formula, space group, system, method, remark, maximum zone-center phonon frequency (no LO-TO splitting) [cm^-1]
Hg5S2SeTe2, "R3m, no. 160", -, DFT (PBEsol), without LO-TO splitting, 258
AlRhMo, "I4mm, no. 107", -, DFT (PBEsol), without LO-TO splitting, 367
GaPt2Sr2Ge, "P4mm, no. 99", -, r2SCAN meta-GGA, without LO-TO splitting, 174
TiGe2O6, "P-31m, no. 162", lattice parameters set to ZrGe2O6 values, r2SCAN meta-GGA, without LO-TO splitting, 670
Y2O2Se, P-3m1, -, r2SCAN meta-GGA, without LO-TO splitting, 464
NbMoSi4, C2/m, at 1.5 GPa, DFT (PBEsol), without LO-TO splitting, 400
Na2PbSb2, Ibam, -, PET-OMat-S (machine-learned potential), without LO-TO splitting, 178
CuKCl2, "R-3m, no. 166", -, r²SCAN+rVV10, has imaginary modes; without LO-TO splitting, 414